Simulation summary

| formula | space group | theory | net magnetization [μ_B/atom] |
|---|---|---|---|
| FrLi2Al6Sb3Te6 | P-4m2 | r²SCAN+D4 | 0.00 |